Calculated properties

O11 Ta4 Tl2 (space group No. 15) by G0W0 from r²SCAN -> calculated excess of the least direct gap over the band gap by G0W0, before the exciton 0.06 eV